Simulation summary

tetragonal Cd4BeTe5 in No. 82
functional: r2SCAN
conventional cell volume: 644.0 Å³
number of formula units Z: 2

monoclinic La6Co2N in No. 12
functional: PET-OMAD-S (machine-learned potential)
conventional cell volume: 456.9 Å³
number of atoms in the cell: 18

Sc3Ru2 in P63/m
functional: PET-MAD-S 1.6 (machine-learned potential)
conventional cell volume (Z = 2): 198.1 Å³

K3TlTaO3F3 in I4mm
functional: r2SCAN+rVV10
conventional cell volume (Z = 2): 378.0 Å³

rhombohedral Li2TaNbO6 in No. 148
functional: PBE
conventional cell volume (hexagonal axes): 327.8 Å³
number of formula units Z: 3
volume per atom: 10.93 Å³

InGaSe2 in P-6m2
functional: PBE+D3(BJ)
conventional cell volume: 214.5 Å³
number of formula units Z: 2

wurtzite gallium bismuthide
functional: r2SCAN
conventional cell volume (Z = 2): 128.2 Å³
volume per atom: 32.06 Å³

orthorhombic Al2NP in No. 26
functional: PET-OMAD-S+D3(BJ) (machine-learned potential)
conventional cell volume: 115.2 Å³
number of formula units Z: 2
volume per atom: 14.40 Å³

FrInO2 in I-42d
functional: r2SCAN
conventional cell volume (16 atoms): 350.2 Å³

tetragonal ZrV2Ru3 in No. 123
functional: r2SCAN
conventional cell volume (Z = 1): 88.76 Å³

orthorhombic TlCuThSe3 in No. 63
functional: r2SCAN
conventional cell volume (Z = 4): 667.4 Å³

NiAl9 in P4/mmm
functional: r2SCAN
conventional cell volume (Z = 1): 150.5 Å³
volume per atom: 15.05 Å³

monoclinic Bi2Mo3Te3 in No. 12
functional: r2SCAN+rVV10
conventional cell volume (Z = 4): 919.7 Å³
volume per atom: 28.74 Å³

O1-NiO2 in P-3m1
functional: rVV10
remark: doubtful: it relaxed to a cell whose proportions differ from the given one's by over 8%
conventional cell volume (Z = 1): 29.97 Å³
volume per atom: 9.989 Å³

triclinic Y6Bi17VO36 in No. 1
functional: r2SCAN
conventional cell volume (60 atoms): 1022 Å³

RaTe in Fm-3m
functional: optB88-vdW
conventional cell volume (8 atoms): 376.5 Å³
volume per atom: 47.07 Å³

Mg2Cd2Zn4Te5Se3 in Pm
functional: HSE06
conventional cell volume: 467.6 Å³
number of formula units Z: 1

fluorite-type stannic oxide in No. 225
functional: PBE
conventional cell volume: 136.5 Å³
number of formula units Z: 4

orthorhombic barium zincate (BaZnO2) in No. 63
functional: SevenNet-l3i5+D3(BJ) (machine-learned potential)
conventional cell volume (16 atoms): 252.7 Å³

tetragonal La2InO2 in No. 139
functional: PBEsol
conventional cell volume (Z = 2): 231.9 Å³
volume per atom: 23.19 Å³

rhombohedral CaB2ZrO6 in No. 167
functional: LDA
conventional cell volume (hexagonal axes, Z = 6): 659.8 Å³
volume per atom: 11.00 Å³

cubic K2Sn2O3
functional: r2SCAN+rVV10
conventional cell volume (Z = 4): 566.7 Å³

SnCuO2 in Pm
functional: MACE-MPA-0 (machine-learned potential)
conventional cell volume (Z = 3): 164.3 Å³
volume per atom: 13.69 Å³

orthorhombic LiMnP3O9 in No. 19
functional: r2SCAN
conventional cell volume: 640.1 Å³
number of atoms in the cell: 56
volume per atom: 11.43 Å³

hexagonal aluminum monotelluride (AlTe) in No. 187
functional: r2SCAN
conventional cell volume: 261.3 Å³
number of atoms in the cell: 8

monoclinic Ga6Se5S in No. 8
functional: PET-OMat-S+D3(BJ) (machine-learned potential)
conventional cell volume (Z = 2): 576.4 Å³

monoclinic Sc6As3PS2 in No. 12
functional: r2SCAN
conventional cell volume (Z = 2): 463.2 Å³

cubic KTl2AlF6 in No. 225
functional: PBEsol
conventional cell volume (40 atoms): 644.1 Å³

orthorhombic Rb2LiVO4 in No. 36
functional: r2SCAN
conventional cell volume: 539.2 Å³
number of formula units Z: 4

hexagonal WC in P-6m2
functional: r2SCAN
conventional cell volume: 20.83 Å³
number of atoms in the cell: 2

monoclinic Ca4Ge5Si2 in No. 10
functional: r2SCAN
conventional cell volume: 245.4 Å³
number of atoms in the cell: 11

orthorhombic LaY3In2 in No. 26
functional: r2SCAN
conventional cell volume: 354.4 Å³
number of atoms in the cell: 12